DFT results

Within r²SCAN, Na2ZnGe5 [I-42d] is found to have a heat of formation of -0.1 eV/atom.

Nb2CO2Se(100) surface [No. 4] (10.9 Å thick layer) was studied in HSE06@PBE, where its calculated band gap equals 1.6 eV.

Within PBEsol, RuLiGe [No. 129] is found to have a magnetic moment per atom of 0.0 μB per atom.

Within r²SCAN, MgLa3 [No. 221] is found to have a magnetic moment per atom of 0.0 μB per atom.

Within PBE, ScZnGe [Pnma] (wavelength: 633, thickness: 10) is found to have a minimum ħω_p over polarizations of 2.92 eV, a R at 633 nm of 52 %, a negative of the ratio of the real to the imaginary part of the permittivity at 633 nm of 0.00, a color coordinate L* of 77, an a* (CIE 1976 L*a*b*) of 1 and a color coordinate b* of 0.00.

Within r²SCAN, MnLaSi [No. 129] is found to have a crystallographic density D_x of 5.54 g/cm^3, an E_hull (compound itself excluded from the hull) of -43 meV/atom and an E_coh per atom of 4.55 eV/atom.

Within r²SCAN, InZnON [No. 156] is found to have a crystallographic density D_x of 6.28 g/cm^3, an E_hull (compound itself excluded from the hull) of 60 meV/atom and an E_coh per atom of 3.68 eV/atom.

Within HSE06+D3, VF3 [R-3c] is found to have a largest local moment of 1.54 μ_B, a μ_0M_s of 0.00 T and an energy of the lowest non-ferromagnetic order relative to the ferromagnetic state of -1 meV per magnetic atom.

Within PBEsol, CsCl-type RuV ([001]–[110] shear strain: +1.8%) is found to have a near-Fermi-level density of states (DOS, window half-width ≈ 0.2 eV) of 1.533 states/eV per atom, an average electron speed at the Fermi level of 3.127 10⁵ m/s, an unscreened plasma energy averaged over polarisation directions of 5.954 eV, a bulk resistivity × MFP, directional mean of 5.103 10⁻¹⁶ Ω m², an elastic strain energy of 1.494 meV/atom and a shear stress of 2.060 GPa.

Co3Cs2S4 [No. 72] was studied in r²SCAN+rVV10, where its crystallographic density D_x equals 4.41 g/cm^3, its E_hull (compound itself excluded from the hull) equals -46 meV/atom and its E_coh per atom equals 4.07 eV/atom.

CaAc2O3Te [C2/m] was studied in DD-r²SCANH with spin-orbit coupling, where its calculated band gap equals 3.7 eV.

Within rev-vdW-DF2, Si2Te [No. 63] is found to have a single-layer E_vac − E_VBM (E_vac − E_F for a metal) of 4.18 eV, a vacuum level offset ΔE_vac between the two sides of an isolated layer of 0.00 eV, a calculated band gap shift of the free-standing single layer relative to the bulk of 0.00 eV and a total magnetic moment per area of an isolated single layer of 0 μB per nm².

IrSrBaH5 [No. 129] was studied in r²SCAN, where its crystallographic density D_x equals 5.77 g/cm^3, its E_hull (compound itself excluded from the hull) equals 11 meV/atom and its E_coh per atom equals 3.51 eV/atom.

Zr6AgAu [Pm-3] was studied in r²SCAN, where its magnetic moment per atom equals 0.0 μB per atom.

Within r²SCAN, Sm4N2S3 [C2/m] is found to have a crystallographic density D_x of 5.86 g/cm^3 and an E_hull (compound itself excluded from the hull) of -30 meV/atom.

ordered Cs0.25Na0.75F [No. 221] was studied in PBE0@PBE, where its calculated band gap equals 6.3 eV.

RbSeO2F [No. 40] was studied in GW (G0W0 from r²SCAN), where its calculated band gap equals 7.0 eV.

ordered Si0.5Ge0.5 [No. 187] (ε_biax = -3.6% in the (10-10) plane, all other strains zero) was studied in WC, where its elastic strain energy equals 39.05 meV/atom and its average of the two in-plane principal stresses (tension taken as positive) equals -8.713 GPa.

Within r²SCAN+rVV10, at 0 K, by one route, Pb3Ti2O7 [Imm2] is found to have a spontaneous polarisation of 77.8 μC/cm2.

α-MnO2 (transition: Néel) was studied in r²SCAN+U fit to orders, mean field, where its T_N^MF (total-energy mapping) equals 158 K.

LiYbCl3 [Cmcm] was studied in r²SCAN+D4, where its volume per atom equals 20 A^3/atom.

CoNa2F4 [No. 55] was studied in r²SCAN+U, where its volume per atom equals 12 A^3/atom.

Within r²SCAN, TlTcO4 [I41/amd] is found to have a heat of formation of -1.4 eV/atom.

Within PBE, Eu2Mn2S3I2 [P-3m1] is found to have a crystallographic density D_x of 5.16 g/cm^3, an E_coh per atom of 3.81 eV/atom and a DOS at the Fermi level of 0.326 per eV per atom.